DFT results

crystal & symmetry & theory & remark & result \\
\hline
rhombohedral Hf4Ge4H & R3m & DFT-r2SCAN & - & magnetic moment 0.00 μB/formula unit \\
rhombohedral InAu2Ag3 & R32 & DFT-r2SCAN & - & net moment per formula unit 0.00 μB \\
rhombohedral TiMgN2 & R-3m & DFT-HSE06 & - & total magnetic moment per formula unit 0.00 μB \\
hexagonal ZnNi2Ce & P63/mmc & DFT-r2SCAN & - & total magnetic moment 0.00 μB/formula unit \\
L21 InAg2Sc & - & DFT-r2SCAN & - & magnetic moment per formula unit 0.00 μB \\
BaCd2Sb2 & I41/amd & DFT-r2SCAN & - & magnetic moment 0.00 μB/formula unit \\
Sr3Hg2Te2 & R-3m & DFT-r2SCAN & - & magnetic moment per formula unit 0.00 μB \\
tetragonal Be7CdAg16Si8Te32 & I-4 & HSEsol & - & total magnetic moment 0.00 μB per formula unit \\
rhombohedral In7GeIrO7 & R3m & DFT-r2SCAN & - & magnetic moment 0.00 μB/formula unit \\
tetragonal FeRh & I41/amd & optPBE-vdW & another spin order may be lower & net moment 2.80 μB per formula unit \\
L12 Pd3Co & - & DFT-PBEsol & - & magnetic moment per formula unit 3.17 μB \\
rhombohedral Bi6RhSr12 & R-3 & r2SCAN+rVV10 & - & magnetic moment 0.83 μB/formula unit \\
orthorhombic La4O4Se2S & Amm2 & r2SCAN+rVV10 & - & total magnetic moment 0.00 μB/formula unit \\
NbCo2Ni & Pmm2 & DFT-PBE & another spin order may be lower & total magnetic moment per formula unit 2.34 μB \\
trigonal Au3Ba2Cs & P-3m1 & DFT-PBE & - & net magnetic moment 0.00 μB/formula unit \\
rhombohedral BaHfB2O6 & R-3c & PBE0 & - & total magnetic moment 0.00 μB per formula unit \\
monoclinic Ca3GeSe2S2 & Cm & DFT-r2SCAN & - & magnetic moment per formula unit 0.00 μB \\
CeVO4 & I41/amd & DFT-PBE & - & magnetic moment per formula unit 1.00 μB \\
cubic V3TiN4 & Pm-3m & DFT-r2SCAN & - & total spin moment 0.00 μB/formula unit \\
tetragonal Tl8RhU2 & P4/mmm & PBEsol+SOC & another spin order may be lower & total magnetic moment per formula unit 3.95 μB \\
BaCoN & Pnma & DFT-r2SCAN & - & net magnetic moment 0.00 μB/formula unit \\
rhombohedral Cr2Se3 & R-3c & PBEsol+SOC & - & magnetic moment 6.00 μB/formula unit \\
orthorhombic AgCo3Fe & Cmcm & DFT-PBEsol & another spin order may be lower & net moment 7.50 μB/formula unit \\
rhombohedral WCdPb2O6 & R3 & DFT-HSE06 & - & net moment per formula unit 0.00 μB \\
zinc-blende GaBi & F-43m & DFT-r2SCAN & - & magnetic moment 0.00 μB/formula unit \\
orthorhombic PbZr3N & Cmcm & DFT-r2SCAN & - & net magnetic moment 0.00 μB/formula unit \\
rhombohedral CdMnTe2 & R3m & DFT-PBEsol & not the ground state & magnetic moment per formula unit 5.00 μB \\
monoclinic ZrCrCoO5 & Cc & r2SCAN+U & - & total magnetic moment 5.00 μB/formula unit \\
MnZnF4 & Pnc2 & SOGGA11 & not the ground state & net moment 5.00 μB/formula unit \\
trigonal CuNiCo & P3m1 & DFT-r2SCAN & other calculations of this phase find no net moment & net magnetic moment per formula unit 2.57 μB \\
hexagonal PuSb & P63/mmc & DFT-HSE06 & another spin order may be lower & magnetic moment 5.01 μB/formula unit \\
ZrNi6Ga & P4/mmm & DFT-r2SCAN & - & total magnetic moment 0.46 μB per formula unit \\